Computed values

Q: What does r2SCAN give for LaPd4Ag (#65)?
A: The total magnetic moment per formula unit is 0.00 μB.

Q: What does HSE06+D3(BJ) give for NbMo2Se4Te2 (#187) (remark: another spin order may be lower)?
A: The total magnetic moment per formula unit is 0.96 μB.